Q: What does DFT (r2SCAN) give for Cu$_{5}$MgPd$_{6}$ in Cmmm, No. 65?
A: The energy of formation is -0.26 eV per atom.